Simulation summary

crystal; space group; functional; remark; result
Mo4W2Ta3; I4/mmm, No. 139; r2SCAN+rVV10; -; "density ρ 14.72 g/cm^3; formation energy with respect to competing phases 7 meV/atom; crystal binding energy relative to isolated atoms 7.48 eV per atom; DOS at the Fermi level 0.38 per eV per atom"
MgCdS2; Cm; r²SCAN; signs depend on the cell's orientation; "piezoelectric coefficient d11 -5.6 pC/N; piezoelectric coefficient d12 2.6 pC/N; piezoelectric coefficient d13 2.9 pC/N; piezoelectric coefficient d15 -4.7 pC/N; piezoelectric coefficient d24 9.2 pC/N; piezoelectric coefficient d26 4.6 pC/N"
Zn2Pt9Hf; P4/mmm, No. 123; r²SCAN; -; ρ × λ (worst axis) 19.3 ×10⁻¹⁶ Ω m²
Ti2AgS4; Fd-3m, No. 227; r2SCAN+SOC; -; spin contribution to the magnetization 0.08 T